DFT results

Compound, Symmetry, Method, CIELAB lightness L*, a* value, b* (CIELAB color), Chroma C*
Pd5InBi, P4/mmm, r²SCAN, 85, 1, 6, 6
Cu3Sn4 intermetallic, "C2/m, monoclinic", r²SCAN, 90, -1, 4, 4